DFT results

At the DFT-r2SCAN level, FrScF4 (Cmcm) shows an energy above hull of 4 meV/atom, a density of 4.70 g/cm³ and a formation energy with spin-orbit coupling of -3.856 eV/atom.
According to r2SCAN+rVV10, C7H6Cl3NO (P2_12_12_1) has an energy above hull of 325 meV/atom, a cohesive energy of 4.59 eV/atom and a density of 1.71 g/cm³.
At the r2SCAN+U level, CuMnPdO4 (Imma) shows an energy above hull of 103 meV/atom and a density of 6.20 g/cm³.
According to r2SCAN+U, NaTl2NpCl6 (C2/m) has an energy above hull of 38 meV/atom and a density of 4.80 g/cm³.
At the r2SCAN+rVV10 level, Na3Tm2BiSe6 (C2/m) (remark: 4f levels left out) shows an energy above hull of 4 meV/atom, a density of 6.02 g/cm³ and a formation energy with spin-orbit coupling of -1.583 eV/atom.
At the DFT-r2SCAN level, Sr3HoRhO6 (R-3c) (remark: 4f levels left out) shows an energy above hull of 0.0 meV/atom and a density of 6.69 g/cm³.
At the DFT-r2SCAN level, ordered TlSr0.5Ca0.5F3 (P2_1/c) shows an energy above hull of 65 meV/atom, a cohesive energy of 4.56 eV/atom, a density of 5.80 g/cm³ and a formation energy with spin-orbit coupling of -3.194 eV/atom.
At the r2SCAN+rVV10 level, Rb3La3USe8 (R-3m) shows an energy above hull of 23 meV/atom, a cohesive energy of 4.82 eV/atom, a density of 4.84 g/cm³ and a formation energy with spin-orbit coupling of -1.964 eV/atom.
According to r2SCAN+rVV10, LiTl2BiBr6 (P2_1/c) has an energy above hull of 21 meV/atom, a cohesive energy of 2.84 eV/atom, a density of 5.91 g/cm³ and a formation energy with spin-orbit coupling of -0.992 eV/atom.
According to r2SCAN+rVV10, Cs2CuVS4 (Fddd) has an energy above hull of 0.0 meV/atom, a cohesive energy of 4.12 eV/atom and a density of 3.69 g/cm³.
At the r2SCAN+rVV10 level, Rb2Sc2HfTe6 (C2/m) shows an energy above hull of 0.0 meV/atom, a cohesive energy of 4.23 eV/atom, a density of 5.12 g/cm³ and a formation energy with spin-orbit coupling of -1.334 eV/atom.
At the r2SCAN+U level, MnTeO3 (Pnma) shows an energy above hull of 38 meV/atom, a density of 5.83 g/cm³ and a formation energy with spin-orbit coupling of -1.535 eV/atom.
According to r2SCAN+rVV10, C4H8N2O5 (P21/c) has an energy above hull of 88 meV/atom, a cohesive energy of 4.61 eV/atom and a density of 1.70 g/cm³.
At the DFT-r2SCAN level, Ba2MgGa2P4 (C2/m) shows an energy above hull of 72 meV/atom, a cohesive energy of 3.66 eV/atom and a density of 4.36 g/cm³.
At the r2SCAN+rVV10 level, Cs3Ca2PaTe6 (C2/m) shows an energy above hull of 0.0 meV/atom, a cohesive energy of 3.89 eV/atom, a density of 5.11 g/cm³ and a formation energy with spin-orbit coupling of -1.504 eV/atom.
According to r2SCAN+U, Na3TbMo2O6 (C2/m) (remark: 4f levels left out) has an energy above hull of 15 meV/atom, a density of 5.75 g/cm³ and a net moment without 4f moments of 0.00 μB per formula unit.
According to DFT-r2SCAN, NaNdGa4S8 (Fddd) (remark: 4f levels left out) has an energy above hull of 0.0 meV/atom and a density of 3.72 g/cm³.
According to r2SCAN+U, NaMnVO4 (Pnma) has an energy above hull of 0.0 meV/atom and a density of 3.70 g/cm³.
At the DFT-r2SCAN level, K2EuNb6F18 (R-3) shows an energy above hull of 3 meV/atom, a cohesive energy of 5.29 eV/atom and a density of 4.63 g/cm³.
According to r2SCAN+rVV10, Tl2CuHgI6 (C2/m) has an energy above hull of 57 meV/atom, a cohesive energy of 2.23 eV/atom, a density of 6.32 g/cm³ and a formation energy with spin-orbit coupling of -0.356 eV/atom.
At the r2SCAN+rVV10 level, K3Ce3US8 (R-3m) shows an energy above hull of 31 meV/atom, a cohesive energy of 5.15 eV/atom, a density of 3.87 g/cm³ and a formation energy with spin-orbit coupling of -2.061 eV/atom.
At the r2SCAN+rVV10 level, P2TeSe6 (R3) shows an energy above hull of 0.0 meV/atom, a cohesive energy of 2.94 eV/atom, a density of 4.56 g/cm³ and a formation energy with spin-orbit coupling of -0.070 eV/atom.
According to r2SCAN+rVV10, 1T-TiS2 (P-3m1) has an energy above hull of 0.0 meV/atom, a cohesive energy of 5.20 eV/atom and a density of 3.21 g/cm³. As measured, TiS2 (P-3m1) has a cohesive energy of 4.94 eV per atom (heats of formation) and a density of 3.22 g/cm³ (hexagonal).
At the DFT-r2SCAN level, Ag3V4O12 (P1) shows an energy above hull of 31 meV/atom, a cohesive energy of 5.12 eV/atom and a density of 4.91 g/cm³.
At the r2SCAN+rVV10 level, MgBrCl (P2_1/m) shows an energy above hull of 6 meV/atom, a cohesive energy of 3.50 eV/atom and a density of 3.15 g/cm³.
At the DFT-r2SCAN level, BaCu2Ge3O9·H2O (Cmcm) shows an energy above hull of 0.0 meV/atom, a cohesive energy of 4.70 eV/atom and a density of 5.10 g/cm³.
At the r2SCAN+U level, Ag2CuNiF6 (P2_1/c) shows an energy above hull of 4 meV/atom and a density of 6.14 g/cm³.
At the r2SCAN+rVV10 level, NpHCl6 (P-1) shows an energy above hull of 34 meV/atom, a cohesive energy of 3.41 eV/atom, a density of 3.59 g/cm³ and a formation energy with spin-orbit coupling of -1.536 eV/atom.
According to r2SCAN+rVV10, TlAg2BiI6 (R3) has an energy above hull of 48 meV/atom, a cohesive energy of 2.41 eV/atom, a density of 6.14 g/cm³ and a formation energy with spin-orbit coupling of -0.363 eV/atom.
At the DFT-r2SCAN level, AgAuGa2O4 (P-6m2) shows an energy above hull of 4 meV/atom, a cohesive energy of 4.29 eV/atom, a density of 8.79 g/cm³ and a formation energy with spin-orbit coupling of -1.375 eV/atom.
At the DFT-r2SCAN level, GdRhTe (F-43m) shows an energy above hull of 0.0 meV/atom, a cohesive energy of 5.12 eV/atom, a density of 9.19 g/cm³ and a formation energy with spin-orbit coupling of -1.203 eV/atom.
According to r2SCAN+rVV10, RbSb2Po4 (P-1) has an energy above hull of 18 meV/atom, a cohesive energy of 2.59 eV/atom, a density of 7.27 g/cm³ and a formation energy with spin-orbit coupling of -0.235 eV/atom.